Calculated properties

MnRh2Al in Fm-3m by SevenNet-0 (machine-learned potential) → conventional cell volume (Z = 4) 221.1 Å³
MoNb in Cmmm by PBE → unit-cell volume 66.99 Å³, number of formula units Z 2, volume per atom 16.75 Å³
NiSrF6 in R-3 by r²SCAN+U → unit cell volume (hexagonal axes, 24 atoms) 284.9 Å³, volume per atom 11.87 Å³
PdFe3Na3O8 in R-3m by PBEsol (remark: not the ground state; doubtful: the cells may be in different spin or electronic states, so their differences needn't come from the stated change) → unit cell volume (hexagonal axes) 507.3 Å³, number of atoms in the cell 45, volume per atom 11.27 Å³
CoTeSeBr2 in Pm by r²SCAN+rVV10 → unit cell volume (5 atoms) 125.3 Å³
ZnRb2GeTe4 in I-42m by r2SCAN → unit-cell volume (Z = 2) 555.6 Å³
CoTa in P2_1/m by PBEsol (remark: doubtful: it relaxed to a cell whose proportions differ from the given one's by over 8%) → volume of the conventional unit cell (4 atoms) 55.62 Å³
Zn2CuPd5 in Pbam by r2SCAN → conventional cell volume (16 atoms) 225.3 Å³, volume per atom 14.08 Å³
Al3Ga2CuMg3 in P-62m by SevenNet-0 (machine-learned potential) → unit cell volume 162.6 Å³, number of atoms in the cell 9
Mg5Se4S in Immm by r²SCAN+rVV10 → unit cell volume 394.4 Å³, number of formula units Z 2, volume per atom 19.72 Å³
perovskite MgKF3 by rev-vdW-DF2 → volume of the unit cell 64.50 Å³, number of atoms in the cell 5, volume per atom 12.90 Å³
AgLi3Cl4 in R3m by WC → cell volume (hexagonal axes, Z = 3) 519.7 Å³
TaGa3Ca3Si2O14 in P321 by r²SCAN+D3 → volume of the unit cell 280.1 Å³, number of atoms in the cell 23
CdSrGe in Pnma by r²SCAN+rVV10 → unit-cell volume (Z = 4) 302.2 Å³, volume per atom 25.18 Å³
LuHBr2 in P6_3/mmc by r²SCAN+rVV10 → unit cell volume (Z = 2) 166.9 Å³
MoCr2WZr2 in C2/m by PET-OMat-S (machine-learned potential) → unit cell volume 202.3 Å³, number of formula units Z 2, volume per atom 16.86 Å³
ThY2GeSi4 in Amm2 by HSE06 → conventional cell volume (16 atoms) 331.5 Å³, volume per atom 20.72 Å³
Pb7Cu2O8Br2 in Cm by r²SCAN+rVV10 → volume of the conventional unit cell 769.1 Å³, number of atoms in the cell 38
Nb4CN in C2/m by PET-OMat-S (machine-learned potential) → unit cell volume 169.9 Å³, number of formula units Z 2, volume per atom 14.16 Å³
BaHN in I4mm by r2SCAN → cell volume 104.5 Å³, number of atoms in the cell 6
MgCdHg2Te4 in P3m1 by r²SCAN+SOC → conventional cell volume 278.9 Å³, number of formula units Z 1, volume per atom 34.86 Å³
AlP in P6_3/mmc by GFN1-xTB (tight binding) → unit cell volume (Z = 2) 117.3 Å³
KLiZrO3 in Cmcm by r2SCAN → conventional cell volume (Z = 4) 325.7 Å³, volume per atom 13.57 Å³
TaP in P6_3/mmc by PBEsol → unit-cell volume (Z = 2) 61.50 Å³